Simulation summary

Within DFT (r2SCAN), orthorhombic MgPdAg4Au2 (space group Fmmm, No. 69) (remark: doubtful: the k-mesh, or the interpolation on it, may be too coarse) is found to have a unit-cell parameter a of 5.682 Å, a b of 5.683 Å, a lattice parameter c of 16.84 Å and an average nearest-neighbor distance ⟨d_NN⟩ of 2.841 Å. InGa3Te2Se2 (space group Cm) was studied in HSE06+D3, where its unit-cell parameter a equals 17.27 Å, its b equals 3.979 Å, its lattice parameter c equals 6.900 Å, its crystallographic density D_x equals 5.213 g/cm^3, its average nearest-neighbor distance ⟨d_NN⟩ equals 2.547 Å and its angle between the a and c axes of the conventional cell equals 97.97 degrees.